DFT results

Task: estimate the r2SCAN+rVV10 result for CuHg₂CdGaTe₅ [C222₁].
Answer: net magnetic moment 0.00 μB per formula unit

Q: What does r²SCAN give for Cu₃SBr [Fmm2]?
A: The net magnetic moment is 0.00 μB per formula unit.

Q: What does r²SCAN give for P₂O₅ [Fdd2]?
A: The net magnetic moment is 0.00 μB per formula unit.

Q: What does r2SCAN+rVV10 give for ScSb₃Te₆ [C2/m]?
A: The net magnetic moment is 0.00 μB per formula unit.

Task: estimate the HSE06 result for EuAg₂GaGe [I4mm] (remark: another spin order may be lower).
Answer: net magnetic moment 7.18 μB per formula unit

Q: What does r2SCAN+rVV10 give for K₃Si₂F₁₁ [C2/m]?
A: The net magnetic moment is 0.00 μB per formula unit.

Task: estimate the r²SCAN result for MgVO3 [P-1].
Answer: net magnetic moment 0.00 μB per formula unit

Task: estimate the r²SCAN result for K₂ZrO₂S [Cmcm].
Answer: net magnetic moment 0.00 μB per formula unit

Task: estimate the r²SCAN result for PrIrGe [Pnma] (remark: 4f moments left out).
Answer: net magnetic moment 0.00 μB per formula unit

Task: estimate the r²SCAN result for YSe₂VO₈ [Aem2].
Answer: net magnetic moment 0.00 μB per formula unit

Task: estimate the r²SCAN result for RbInMo₈O₁₆ [P1̄].
Answer: net magnetic moment 0.00 μB per formula unit

Q: What does r2SCAN+rVV10 give for BaMnZnP [P4/nmm]?
A: The net magnetic moment is 0.00 μB per formula unit.

Task: estimate the r2SCAN+rVV10 result for TiNbV2O9I [P4/n].
Answer: net magnetic moment 0.00 μB per formula unit

Task: estimate the r2SCAN+U result for BaMoF₆ [P1̄].
Answer: net magnetic moment 2.0 μB per formula unit

Task: estimate the LAK result for filled skutterudite LaFe₄Sb₁₂ (remark: in its own antiferromagnetic order).
Answer: net magnetic moment 0.00 μB per formula unit

Task: estimate the HSE06 result for HfZrCoSi₂ [I4̄m2] (remark: another spin order may be lower).
Answer: net magnetic moment 1.68 μB per formula unit

Task: estimate the WC result for CoFe [R-3m].
Answer: net magnetic moment 4.06 μB per formula unit

Task: estimate the r2SCAN+rVV10 result for RbGaMoI7 [Cmc21].
Answer: net magnetic moment 0.00 μB per formula unit

Q: What does r2SCAN+U give for Tl₄MgNi₄O₁₂ [P1]?
A: The net magnetic moment is 0.00 μB per formula unit.

Q: What does r²SCAN give for Mn₅Co₄B₂ [I4₁/amd]?
A: The net magnetic moment is 19.4 μB per formula unit.

Task: estimate the r²SCAN result for RbLa₂CuTeS₃ [Cmcm].
Answer: net magnetic moment 0.00 μB per formula unit

Task: estimate the PBEsol result for NaMoIn₂F₆ [Fm3̄m] (remark: another spin order may be lower).
Answer: net magnetic moment 3.0 μB per formula unit

Q: What does rev-vdW-DF2 give for SrZnOSe [Cmcm]?
A: The net magnetic moment is 0.00 μB per formula unit.

Q: What does r2SCAN+rVV10 give for Sc₃Hg₃CN [P3m1]?
A: The net magnetic moment is 0.00 μB per formula unit.